Crystal  Symmetry  System  Theory  Theoretical energy gap [eV]
Tl2NiGeO5  #2  -  r2SCAN+U  0.43
Cd2SnSiAs4  #82  -  GW (G₀W₀@r2SCAN)  0.90
CaRhIn  #62  -  hybrid DFT (HSE06)  0.00
Eu2AgAuAs2  P-6m2  +2% uniaxial strain along [1-100]  DFT-PBEsol  0.00
InGaMgO4  R3m  +1.6% biaxial strain in the (0001) plane, other dimensions held  PBEsol0  4.11
Sc2Pd4GaGe  #123  -  DFT (r2SCAN)  0.00
BeScAlTiO6  Pna21  -  hybrid DFT (HSE06)  5.15
Au2Ag2SnSb  #160  -  rev-vdW-DF2  0.00